When Cu2GaBi [P-6m2] is calculated with SevenNet-l3i5 (machine-learned potential), the unit cell volume (4 atoms) is 75.91 Å³.
We ran DFT-PBE on MnGeP2 [I-42d] and found that its unit cell volume is 325.3 Å³ and its number of formula units Z is 4.
We ran DFT-r2SCAN on Sc2Cm4O9 [C2/m] and found that its unit cell volume is 419.1 Å³, its number of atoms in the cell is 30 and its volume per atom is 13.97 Å³.
When CaRu2C2 [Fddd] is calculated with DFT-r2SCAN, the cell volume (40 atoms) is 537.6 Å³ and the volume per atom is 13.44 Å³.
We ran DFT-r2SCAN on Hg2Pt3O8 [P63/mmc] and found that its conventional cell volume (26 atoms) is 355.7 Å³.
We ran PET-OMAD-S+D3(BJ) (machine-learned potential) on C18H10S2 [P21/c] and found that its volume of the conventional unit cell is 588.5 Å³ and its number of formula units Z is 2.
When CsScV2O7 [Pmc21] is calculated with PBE+U, the cell volume V is 291.9 Å³, the number of formula units Z is 2 and the volume per atom is 13.27 Å³.
When AlTe [Fm-3m] is calculated with DFT-PBEsol, the unit cell volume (Z = 4) is 193.6 Å³.
When Zn3SSe2 [P31m] is calculated with vdW-DF-cx, the unit cell volume is 266.4 Å³ and the number of atoms in the cell is 12.
When CuZn3 [I4/mmm] is calculated with DFT-r2SCAN, the cell volume V (Z = 2) is 104.7 Å³.
When Cr4AlB4 [Immm] is calculated with DFT-r2SCAN, the unit cell volume (Z = 2) is 158.6 Å³.
We ran TM on LuTaN2 [P63/mmc] and found that its cell volume is 92.28 Å³, its number of formula units Z is 2 and its volume per atom is 11.53 Å³.